According to PET-OMat-S (machine-learned potential), CSi (space group Cm) has a volume of the conventional unit cell (20 atoms) of 217.9 Å³.
According to DFT (PBE), RbO (space group Immm) has a volume of the unit cell of 190.3 Å³, a number of atoms in the cell of 8 and a volume per atom of 23.79 Å³.